Computed values

formula	symmetry	theory	remark	result
Mn₂Co₂Ni₃	#65	DFT-PBEsol	not the ground state	unit cell volume 148.2 Å³; number of atoms in the cell 14
CuAu-ordered Ga2SbAs	P-4m2	DFT-PBEsol	-	conventional cell volume 102.2 Å³; number of formula units Z 1
Al₄As₃Sb	#6	DFT-HSE06	-	cell volume 195.1 Å³; number of formula units Z 1
ScRh₃B₂	#191	PET-MAD-S 1.6 (machine-learned potential)	-	cell volume (6 atoms) 75.23 Å³
Ta₄SiC₂As	#187	DFT (LDA)	-	cell volume V (8 atoms) 107.4 Å³; volume per atom 13.43 Å³
Heusler MgNi₂In	#225	DFT (LDA)	-	unit cell volume (16 atoms) 218.1 Å³
Hf₇Al₃B₂₀	#191	DFT-r2SCAN	-	volume of the conventional unit cell 285.0 Å³; number of formula units Z 1; volume per atom 9.500 Å³
AlB₂N₃	#156	DFT-r2SCAN	-	unit cell volume (6 atoms) 44.37 Å³